Calculated properties

Compound; Space group; Theory; Result
CdRhNiSn; F-43m, no. 216; HSE06; "conventional cell volume 251.1 Å³; number of formula units Z 4; volume per atom 15.70 Å³"
Y3Zn2Al3; Cmcm, no. 63; MACE-MPA-0 (machine-learned potential); "conventional cell volume 703.4 Å³; number of atoms in the cell 32; volume per atom 21.98 Å³"
TaNbP2; P3m1, no. 156; PET-MAD-S 1.6 (machine-learned potential); "conventional cell volume 77.67 Å³; number of formula units Z 1"
Bi2GeSe5; C2/c, no. 15; r²SCAN+rVV10; "conventional cell volume 1848 Å³; number of atoms in the cell 64"
Ca2Ni2Ge2N; C2/m, no. 12; r2SCAN; "conventional cell volume 229.5 Å³; number of atoms in the cell 14"
RbNa2H3; Immm, no. 71; PET-MAD-S 1.6 (machine-learned potential); "conventional cell volume 215.1 Å³; number of atoms in the cell 12"
FeS; P6_3/mmc, no. 194; PBEsol; "conventional cell volume (4 atoms) 46.76 Å³; volume per atom 11.69 Å³"
Ga5AlN4P2; R3, no. 146; PET-OMAD-S (machine-learned potential); "conventional cell volume (hexagonal axes) 497.8 Å³; number of formula units Z 3; volume per atom 13.83 Å³"
Bi2Sb2Se3Te3; C2/m, no. 12; PBEsol; conventional cell volume (20 atoms) 603.1 Å³
BaCeCo2O6; P4/mmm, no. 123; PET-OMat-S (machine-learned potential); "conventional cell volume (Z = 1) 116.5 Å³; volume per atom 11.65 Å³"
kamiokite (Fe2Mo3O8); -; vdW-DF2; "conventional cell volume 308.6 Å³; number of atoms in the cell 26"
KFeMo2O8; P-3m1, no. 164; HSE06; conventional cell volume (Z = 1) 203.5 Å³
RuSi; P4/nmm, no. 129; OFR2; "conventional cell volume (Z = 2) 52.42 Å³; volume per atom 13.10 Å³"
Ga2Se2S; Cm, no. 8; MACE-MPA-0+D3(BJ) (machine-learned potential); "conventional cell volume (Z = 4) 444.4 Å³; volume per atom 22.22 Å³"
Cd2ZnCuGe2O8; Pm, no. 6; PBEsol; "conventional cell volume 152.8 Å³; number of atoms in the cell 14"
Sr3OSe2; P-3m1; PBEsol; "conventional cell volume 150.0 Å³; number of atoms in the cell 6; volume per atom 25.00 Å³"
VAsO4; P2_1/m, no. 11; r2SCAN; "conventional cell volume 188.5 Å³; number of atoms in the cell 12"
BaCa3S4; P4/mmm, no. 123; LDA; "conventional cell volume 194.6 Å³; number of formula units Z 1"
SnS2; Fd-3m, no. 227; LDA; conventional cell volume (Z = 16) 1071 Å³
HoBi; Fm-3m; r²SCAN+rVV10; conventional cell volume (Z = 4) 243.0 Å³
Sr2InGa3S8; P222; PET-MAD-S 1.6 (machine-learned potential); "conventional cell volume 341.0 Å³; number of atoms in the cell 14"
MgZnTe2; P3m1, no. 156; SevenNet-l3i5 (machine-learned potential); "conventional cell volume 256.7 Å³; number of formula units Z 2; volume per atom 32.08 Å³"
Mo2MnCr2Fe; C2/m, no. 12; PBEsol; "conventional cell volume 146.7 Å³; number of atoms in the cell 12"
Pm3Au5; P-62m, no. 189; r2SCAN; conventional cell volume (Z = 1) 187.0 Å³
TiNbGe2As2; P4mm; r2SCAN; conventional cell volume (Z = 1) 100.7 Å³
rutile TaO2; -; PET-MAD-S 1.6 (machine-learned potential); "conventional cell volume 70.01 Å³; number of atoms in the cell 6"
Li8Ti12B32Br; R-3m, no. 166; r2SCAN; "conventional cell volume (hexagonal axes) 1609 Å³; number of formula units Z 3"
ordered Hf0.5Zr0.5O2; P-4m2, no. 115; rev-vdW-DF2; conventional cell volume (6 atoms) 66.63 Å³
zincblende TaN; -; LDA; "conventional cell volume 102.1 Å³; number of atoms in the cell 8; volume per atom 12.76 Å³"
face-centered cubic Au; -; r2SCAN; conventional cell volume (4 atoms) 70.26 Å³
CrNbCSi; R3m, no. 160; PBEsol; conventional cell volume (hexagonal axes, 12 atoms) 146.3 Å³
GeO2; R32; rigid-ion Morse (force field); "conventional cell volume (hexagonal axes) 547.2 Å³; number of atoms in the cell 27"